First-principles data

| formula | symmetry | system | theory | remark | result |
|---|---|---|---|---|---|
| NpAsS | P4/nmm | neutral S-on-As antisite, 24-atom cell | r²SCAN | - | N(E) within ~0.4 eV of E<sub>F</sub> 0.655 states/eV per atom; spin polarisation near the Fermi level 70.57 %; maximum atom-resolved spin moment 3.677 μB |
| Au<sub>3</sub>PdNi<sub>3</sub>La<sub>2</sub> | #8 | - | r²SCAN | - | N(E) within ~0.4 eV of E<sub>F</sub> 0.541 states/eV per atom |
| Pt<sub>3</sub>Pd<sub>2</sub>Fe<sub>4</sub> | #42 | - | MS1 | - | N(E) within ~0.4 eV of E<sub>F</sub> 0.666 states/eV per atom; spin polarisation near the Fermi level -37.24 % |
| SnZn<sub>2</sub>Ag<sub>2</sub> | #127 | - | r2SCAN+D3(BJ)-ATM+SOC | - | N(E) within ~0.4 eV of E<sub>F</sub> 0.293 states/eV per atom |
| Cu<sub>7</sub>Pd<sub>5</sub> | #12 | substitutional Pt on the Pd site (next to 10 Cu and 2 Pd), dopant: Pt, 10% | r²SCAN | - | N(E) within ~0.4 eV of E<sub>F</sub> 0.479 states/eV per atom |
| MoW<sub>3</sub> | #12 | substitutional Nb on the Mo site, 1 out of 8 | HSEsol | - | N(E) within ~0.4 eV of E<sub>F</sub> 0.355 states/eV per atom |
| Ba1 Ga1 O8 P2 | C2/m | - | AM05 | - | N(E) within ~0.4 eV of E<sub>F</sub> 0.676 states/eV per atom |
| PdPt<sub>14</sub>Ru | #123 | neutral antisite Pd on the Pt sublattice (site 5 of 5), 32-atom host supercell | HSE | - | N(E) within ~0.4 eV of E<sub>F</sub> 1.099 states/eV per atom |
| InGa5N4As2 | P1 | - | HSE | - | N(E) within ~0.4 eV of E<sub>F</sub> 0.030 states/eV per atom |
| cubic palladium diselenide | - | pressure: 2 GPa | TPSS | - | N(E) within ~0.4 eV of E<sub>F</sub> 0.557 states/eV per atom |
| Sn<sub>3</sub>AlLa<sub>4</sub> | #25 | - | rMS-RPBEl | - | N(E) within ~0.4 eV of E<sub>F</sub> 0.827 states/eV per atom |
| GaNbZr | #139 | - | r2SCAN+SOC | - | N(E) within ~0.4 eV of E<sub>F</sub> 0.746 states/eV per atom |
| Cu<sub>3</sub>Ag<sub>2</sub>Pt | #47 | substitutional Cd on the Ag site, 1 out of 12 | HSE | - | N(E) within ~0.4 eV of E<sub>F</sub> 0.247 states/eV per atom |
| V<sub>2</sub>TiSi<sub>6</sub> | #21 | neutral vacancy on the Si sublattice (next to 5 Si, 1 Ti and 4 V), 36-atom host supercell | HISS | - | N(E) within ~0.4 eV of E<sub>F</sub> 0.311 states/eV per atom |
| orthorhombic Hf₂Ti₂In₂AlGa | #25 | superlattice with a 1 + 1 repeat | HSE | - | N(E) within ~0.4 eV of E<sub>F</sub> 0.515 states/eV per atom |
| Al<sub>3</sub>Cu<sub>2</sub>NiScY<sub>2</sub> | #38 | substitutional Cd on the Cu site, 1 out of 8 | HSE | - | N(E) within ~0.4 eV of E<sub>F</sub> 0.533 states/eV per atom |
| GaCoFe | #107 | - | HSE12s | - | N(E) within ~0.4 eV of E<sub>F</sub> 0.387 states/eV per atom; spin polarisation near the Fermi level -50.32 %; maximum atom-resolved spin moment 3.307 μB |
| Al<sub>2</sub>Mo<sub>3</sub>W<sub>3</sub>C<sub>4</sub> | #164 | - | r²SCAN | - | N(E) within ~0.4 eV of E<sub>F</sub> 0.661 states/eV per atom |
| ZrPd4Pt4 | Cm | - | GGA-PBEsol | - | N(E) within ~0.4 eV of E<sub>F</sub> 0.871 states/eV per atom; Hill-averaged shear modulus G<sub>H</sub> 82.04 GPa; polycrystalline Young's modulus (Hill) 220.2 GPa; ω<sub>max</sub>(Γ) of the simulation cell 208.5 1/cm; energy relative to the composition-weighted average of ZrPt<sub>8</sub> and ZrPd<sub>8</sub> in their I4/mmm forms -20.60 meV per atom; Poisson's ratio ν<sub>H</sub> in the Hill approximation 0.342 |
| Ag<sub>3</sub>Au<sub>8</sub> | #12 | under biaxial strain of +1.5% in the (001) plane | vdW-DF-cx | doubtful: the k-mesh, or the interpolation on it, may be too coarse | N(E) within ~0.4 eV of E<sub>F</sub> 0.259 states/eV per atom |
| Pt<sub>2</sub>B | #70 | - | HSE | - | N(E) within ~0.4 eV of E<sub>F</sub> 0.232 states/eV per atom |
| Cu<sub>6</sub>Pd<sub>6</sub>Ca | #12 | neutral antisite Pd on the Cu sublattice (site 2 of 2), 26-atom host supercell | GGA-PBEsol | doubtful: the average over energy may be far from the value at the Fermi level itself, and can even change the other way | N(E) within ~0.4 eV of E<sub>F</sub> 0.532 states/eV per atom |
| NiSi2 | Fm-3m | Ti substituting for Si, 1 in 16 | SCAN | - | N(E) within ~0.4 eV of E<sub>F</sub> 0.288 states/eV per atom |
| HfRh2Ga | P4/mmm | Pd substituting for Rh, 1 in 16 | r²SCAN | - | N(E) within ~0.4 eV of E<sub>F</sub> 0.500 states/eV per atom |